[r²SCANh] Al18AsN17 [#42]: conventional cell volume = 3128 Å³, number of atoms in the cell = 288